PBEsol predicts that the (010) facet of ordered Rb$_{0.4}$Na$_{0.6}$Br (C2/m) (4.5 Å thick film) has a conduction band minimum below the vacuum level of 1.7 eV.
r2SCAN+rVV10 gives Na4Ce3MnSe8 (R-3m) a manganese electric field gradient (V$_{zz}$) of 0.44 ×10²¹ V/m², an EFG asymmetry (Mn) of 0.00, an unsigned quadrupole coupling constant (QCC) of Mn of 3.53 MHz and a highest nuclear quadrupole resonance frequency of manganese of 1.06 MHz.
r2SCAN+rVV10 predicts that C$_4$H$_6$O$_7$Sr (P2$_1$) has a shortest H–O bond length of 0.97 Å, a shortest H–C bond length of 1.10 Å, a shortest C–O bond length of 1.25 Å and a shortest Sr–O bond length of 2.49 Å.
r²SCAN predicts that Ba$_3$Ge$_4$Pt$_4$ (Immm) has a ΔH$_f$ of -0.8 eV per atom.
r²SCAN predicts that B$_2$Ge$_4$Ni$_9$ (I$\bar{4}$2m) has a reflectivity (450 nm) of 47 %, a reflectivity (550 nm) of 52 %, a reflectivity (633 nm) of 56 % and a reflectivity (650 nm) of 56 %.
r2SCAN + spin-orbit coupling gives C6H12MgO14P2 (P-1) an energy separation of the spin-split valence bands of 0.00 meV, a valence-band spin-splitting strength α$_v$ of 0.00 eV Å, a CB spin splitting of 0.00 meV and a conduction-band spin-splitting coefficient α of 0.00 eV Å.
r²SCAN gives SrC2O4·H2O (P-1) a C45 of 6.7 GPa, a C46 of 0.9 GPa and a C56 of 4.5 GPa.
r²SCAN predicts that a (100) slab of Mo2EuTlO8 (P4/nnc) (terminated by 2 O over 2 O and TlEuMo2, from the bulk band edges) has a conduction band minimum below the vacuum level of 7.0 eV.
r2SCAN with HSE06 band edges predicts that In vacancy in SrIn2O4 (Pnma) (site 4c at 0.07 0.25 0.39) (remark: further charges may be stable) has a ZPL position for electron capture by a center of charge +1 of 2.05 eV and a structural relaxation energy after a defect of charge +1 captures an electron of 2.45 eV.
r²SCAN gives WIr5Al4 (P4/mmm) a shear modulus G of 150 GPa, a modulus of elasticity of 379 GPa, a Poisson's ratio (μ) of 0.27, a mass per unit volume of 15.2 g/cc, an inverse volume compressibility of 272 GPa and a universal elastic anisotropy (A$_U$) of 0.32.
r²SCAN gives ordered Sr$_{0.5}$Ca$_{0.5}$AuP (P$\bar{3}$m1) an absorptive part of the interband relative permittivity at 0.5 eV of 11, an absorptive part of the interband relative permittivity at 0.75 eV of 12, an absorptive part of the interband relative permittivity at 1 eV of 7.2, an absorptive part of the interband relative permittivity at 1.25 eV of 5.7, an absorptive part of the interband relative permittivity at 1.5 eV of 5.0 and an absorptive part of the interband relative permittivity at 2 eV of 13.
r²SCAN predicts that MoPd6Sn (P4/mmm) has a μ$_{0M}$ of 0.16 T and a spin polarization P at the Fermi energy of 51 %.